First-principles data

r2SCAN+rVV10 gives V₂Sn₃SSe₉ (P3m1) a unit cell volume (Z = 1) of 356.6 Å³ and a volume per atom of 23.77 Å³.